wurtzite ZnSe (space group P6_3mc) by DFT (PBEsol) -> conventional cell volume 89.47 Å³, number of formula units Z 2, volume per atom 22.37 Å³
C10H10Cl4MnN2 (space group C2/c) by r2SCAN+rVV10 -> conventional cell volume (108 atoms) 1202 Å³
Cu4In (space group I4/m) by r2SCAN+D4 -> conventional cell volume (Z = 2) 131.8 Å³
GaAlN2 (space group Cm) by SevenNet-0 (machine-learned potential) -> conventional cell volume 178.5 Å³, number of formula units Z 4
Al2B4N5P (space group R3) by DFT (r2SCAN) -> conventional cell volume (hexagonal axes, 36 atoms) 317.0 Å³, volume per atom 8.807 Å³
Na2ZnSiSe2S2 (space group C2) by MACE-MPA-0 (machine-learned potential) -> conventional cell volume 381.9 Å³, number of atoms in the cell 16
Li5NBr2 (space group Immm) by MACE-MPA-0 (machine-learned potential) -> conventional cell volume 277.3 Å³, number of atoms in the cell 16
Fe3TeO6 (space group R3) by DFT (PBE) -> conventional cell volume (hexagonal axes, Z = 3) 340.6 Å³, volume per atom 11.35 Å³
Ti4WMo3C4 (space group R3m) by DFT (r2SCAN) -> conventional cell volume (hexagonal axes) 454.6 Å³, number of formula units Z 3
GdAlTiO5 (space group P-1) by r2SCAN+U -> conventional cell volume 187.8 Å³, number of atoms in the cell 16
U2Ni3PtSi4 (space group P-4m2) by DFT (r2SCAN) -> conventional cell volume (10 atoms) 154.5 Å³, volume per atom 15.45 Å³
Co2Ir3 (space group R-3m) by DFT (r2SCAN) -> conventional cell volume (hexagonal axes) 196.3 Å³, number of formula units Z 3, volume per atom 13.09 Å³
CsAs4O6I (space group P6/mmm) by optB86b-vdW -> conventional cell volume 238.0 Å³, number of formula units Z 1, volume per atom 19.83 Å³
MgSiF6 (space group R-3) by DFT (r2SCAN) -> conventional cell volume (hexagonal axes, Z = 3) 269.3 Å³
Hf3SnO8 (space group I-42m) by SevenNet-l3i5+D3(BJ) (machine-learned potential) -> conventional cell volume (24 atoms) 270.4 Å³, volume per atom 11.27 Å³
Fe14ZnGe (space group Cmmm) by DFT (r2SCAN) -> conventional cell volume 382.4 Å³, number of atoms in the cell 32
ScBr2I (space group P6_3/mmc) by PET-OMat-S (machine-learned potential) -> conventional cell volume 269.4 Å³, number of formula units Z 2
RbCu4S3 (space group P4/mmm) by DFT (r2SCAN) -> conventional cell volume (8 atoms) 143.7 Å³
Pd2AgAl (space group Fm-3m) by DFT (r2SCAN) -> conventional cell volume 241.4 Å³, number of formula units Z 4
DyRhBi (space group P-62m) by DFT (r2SCAN) -> conventional cell volume 198.9 Å³, number of atoms in the cell 9
CuSbTe2 (space group Amm2) by PET-MAD-S 1.6 (machine-learned potential) -> conventional cell volume (8 atoms) 203.5 Å³
Co3Al (space group P-6m2) by EAM (force field) -> conventional cell volume 43.49 Å³, number of formula units Z 1, volume per atom 10.87 Å³
Sc3GaSi2 (space group Immm) by DFT (r2SCAN) -> conventional cell volume 223.3 Å³, number of atoms in the cell 12
Pb3Sc2O6 (space group I4/mmm) by SG4 -> conventional cell volume (22 atoms) 333.7 Å³